Calculated properties

At the PET-OMat-S (machine-learned potential) level, Na<sub>4</sub>MoWO<sub>8</sub> [F-43m, No. 216] shows a unit cell volume of 789.4 Å³, a number of formula units Z of 4 and a volume per atom of 14.10 Å³.
At the HSE level, Be<sub>2</sub>SnAs<sub>2</sub> [P-3m1, No. 164] shows a unit cell volume (Z = 1) of 90.45 Å³ and a volume per atom of 18.09 Å³.